Computed values

Crystal, Space group, System, Method, Remark, Result
Anh-B (Mg₁₄Si₅O₂₄), -, +1% biaxial strain in the (001) plane, AM05, -, calculated band gap 4.6 eV
triclinic Ga₂Zn₃CdAg₂S₈, "P1, triclinic", Cd vacancy defect, r²SCAN with HSE06 band edges, further charges may be stable, emission width at 300 K (electron capture at charge -1) 0.29 eV
PtTe, R-3m, "Te 3d core level, reference: NiTe2, in space group 164", r²SCAN, -, binding energy from the Fermi level 572.80 eV; binding energy shift 0.18 eV; initial state part of the shift 0.11 eV; screening part of the shift 0.07 eV
tetragonal V₃ZrP₂, "I4mm, tetragonal", -, HSE12s, -, lowest optical phonon at the zone centre (negative if imaginary) 115.7 cm⁻¹
trigonal ZnCd₃S₃Te, "P3m1, trigonal", -, PBEsol, -, lowest optical phonon at the zone centre (negative if imaginary) 23.33 cm⁻¹
tetragonal GaTlAgNaPo₄, "I-4, tetragonal", -, HSE06+D3, -, magnetic moment 0.0 μB per atom
orthorhombic Ga₂Pd₂La₃, "Pbcm, orthorhombic", -, r²SCAN, -, plasma frequency 1.84 eV; rms Fermi velocity 2.39 ×10⁵ m/s; resistivity times mean free path 37.3 ×10⁻¹⁶ Ω m²; lowest plasma frequency 1.59 eV; highest plasma frequency 1.99 eV; resistivity times mean free path along best axis 32.5 ×10⁻¹⁶ Ω m²
Fr3MgH5, I4/mcm, -, r²SCAN, -, r2SCAN gap without the coupling 2.67 eV
orthorhombic ZnMgSSe, "Pmm2, orthorhombic", -, AFQMC, -, cohesive energy 3.375 eV/atom
orthorhombic CuNb₂Si₂, "Immm, orthorhombic", "(1 0 0)-oriented surface, 12.8 Å film", HSE03, -, density of states within about 0.2 eV of the Fermi level 0.351 states/eV per atom
monoclinic K₃NdP₂O₈, "P2₁/m, monoclinic", "O vacancy defect, site 2e at 0.94 0.25 0.9", r²SCAN with HSE06 band edges, "further charges may be stable; The perfect crystal gains by a distortion that a defect or a carrier set off in another calculation, so it is probably unstable at 0 K, and these numbers are for the undistorted form", emission width at 300 K (electron capture at charge +1) 0.93 eV
tetragonal CuPdV, "P4/nmm, tetragonal", -, r²SCAN+SOC, -, spin magnetisation 0.15 T
rhombohedral PrCsS₂, "R-3m, rhombohedral", "Cs vacancy defect, in the growth that favours it most", r²SCAN+rVV10 with HSE06 band edges, further charges may be stable, formation energy with Fermi level at valence band top (charge 0) 1.67 eV; formation energy with Fermi level at valence band top (charge -1) 2.08 eV
tetragonal Si₃Ge₂Sn, "I-4m2, tetragonal", -1.2% uniaxial strain along [001], PBEsol, without LO-TO splitting, highest zone-center phonon 451 cm⁻¹
Sc3Pd2Zn3, P-62m, -, r²SCAN, -, nearest neighbours (Sc–Pd) 2.72 Å; nearest neighbours (Zn–Zn) 2.72 Å
Sr2ZnP2, Cmc21, (150) surface, r²SCAN+rVV10, -, surface energy 0.9 J/m²
amorphous Ge37Sb24S39, -, -, r²SCAN+rVV10, a learned potential made the glass; this method failed its lab check; its conductivities tend to be low, Allen-Feldman thermal conductivity (100 K) 0.168 W/(m K); Allen-Feldman thermal conductivity (150 K) 0.182 W/(m K); Allen-Feldman thermal conductivity (200 K) 0.188 W/(m K); Allen-Feldman thermal conductivity (250 K) 0.192 W/(m K); Allen-Feldman thermal conductivity (400 K) 0.196 W/(m K); Allen-Feldman thermal conductivity (500 K) 0.197 W/(m K)
tetragonal InMg₂K₂Cl₇, "I4/mmm, tetragonal", -, r²SCAN+rVV10, -, quadrupole coupling size (Mg) 1.19 MHz; highest NQR line (Mg) 0.358 MHz; field gradient Vzz (In) 0.40 ×10²¹ V/m²; field gradient's asymmetry (In) 0.00; quadrupole coupling size (In) 7.55 MHz; highest NQR line (In) 1.26 MHz
monoclinic NbSmO₄, -, at 600 K, r²SCAN, -, lattice thermal conductivity (a) 2.5 W/(m K); lattice thermal conductivity (b) 2.0 W/(m K); lattice thermal conductivity (c) 2.5 W/(m K)
tetragonal Pd₄TiMg₃, "P4/mmm, tetragonal", -, r²SCAN, -, "electrons per atom (filled shells, Ti 3d) 2.8; band centre from the Fermi level (filled shells, Ti 3d) -2.52 eV; electrons per atom (filled shells, Pd 4d) 9.5; band centre from the Fermi level (filled shells, Pd 4d) -3.50 eV"
rutile SnO₂, -, substitutional Ca on the Sn site, HSE06, the host may rearrange around Ca_Sn(+2), transition level above valence band (+2/+1) 0.12 eV; transition level below conduction band (+2/+1) 2.73 eV
tetragonal K₂TeO₄, "I-42m, tetragonal", -, PBEsol, -, lowest optical phonon at the zone centre (negative if imaginary) 68.04 cm⁻¹; mean electronic relative permittivity 2.116; long-wavelength refractive index (mean over directions) 1.454; birefringence (extraordinary less ordinary index) -0.002
RuRe2O6, Pbcn, "double counting: following, bands: r2scan, kelvin: 600", "r²SCAN+DMFT at 600 K, paramagnetic", -, paramagnet's gap by DMFT 0.0 eV; mass enhancement by DMFT 1.20
Cd0.75Fe0.25Se, P63mc, random alloy, r²SCAN+rVV10, -, mixing energy 13.6 meV/atom; interaction parameter 0.145 eV per shared site; density 5.49 g/cm³